First-principles data

crystal  symmetry  method  film extinction coefficient at 365 nm  film refractive index at 365 nm
Ca2 Na1 O6 Os1  P21/c, no. 14  r²SCAN, with independent particles  1.78  1.90
Cu6 Sc1 Si2  P4/mmm, no. 123  r²SCAN, with independent particles  2.77  2.02
Al1 As1 Ge1 Hf3 Ni3  C2221, no. 20  r²SCAN with the gap of HSE06, with independent particles  2.47  4.02
Fe2 V4 Zr3  P-1, no. 2  r²SCAN, with independent particles  3.28  2.70
Mn5Si3-type Zr5Si3  P63/mcm  r²SCAN, with independent particles  2.33  2.48
titanium monosulfide  P-6m2, no. 187  r²SCAN, with independent particles  1.95  2.30
FeTa3S6  P6322  r²SCAN+rVV10, with independent particles  1.51  3.21
niobium disulfide  P-6m2, no. 187  r²SCAN+rVV10, with independent particles  1.40  2.96